Computed values

Task: estimate the DFT (LDA) result for rhombohedral AuLi<sub>5</sub>Cl<sub>6</sub> (space group R3).
Answer: unit cell volume (hexagonal axes, Z = 3) 710.9 Å³ and volume per atom 19.75 Å³

Task: estimate the DFT-PBE result for Mo (space group Im-3m).
Answer: cell volume 31.54 Å³ and number of atoms in the cell 2

Task: estimate the DFT-HSE06 result for Au2ZnSb (space group R3m).
Answer: volume of the unit cell (hexagonal axes, 12 atoms) 249.8 Å³

Q: What does PBE+U give for monoclinic FeCoNb<sub>2</sub>O<sub>8</sub> (space group Cm)?
A: The conventional cell volume (24 atoms) is 275.8 Å³ and the volume per atom is 11.49 Å³.

Q: What does DFT-PBEsol give for orthorhombic LiTaS<sub>3</sub> (space group Amm2)?
A: The volume of the conventional unit cell is 225.3 Å³ and the number of formula units Z is 2.

Task: estimate the DFT-r2SCAN result for monoclinic BiTiSe<sub>2</sub> (space group C2/c).
Answer: unit cell volume 397.9 Å³ and number of formula units Z 4

Task: estimate the DFT-HSE06 result for Ba2N2Br (space group C2/c).
Answer: volume of the unit cell (Z = 4) 502.5 Å³

Task: estimate the DFT (LDA) result for tetragonal Ga<sub>4</sub>SbAs<sub>3</sub> (space group I-42m).
Answer: unit cell volume 379.7 Å³ and number of formula units Z 2

Task: estimate the DFT-r2SCAN result for hexagonal Ba<sub>2</sub>Cu<sub>7</sub>Al<sub>12</sub> (space group P-6).
Answer: unit-cell volume 360.4 Å³ and number of atoms in the cell 21

Q: What does optB86b-vdW give for MoAs2Te2 (space group P3)?
A: The cell volume V is 943.9 Å³ and the number of formula units Z is 7.

Task: estimate the MACE-MPA-0 (machine-learned potential) result for Sb2Te2Se (space group Immm).
Answer: cell volume (Z = 2) 323.3 Å³ and volume per atom 32.33 Å³

Q: What does DFT-PBEsol give for rhombohedral ZnSi (space group R-3m)?
A: The volume of the unit cell (hexagonal axes) is 172.9 Å³ and the number of atoms in the cell is 12.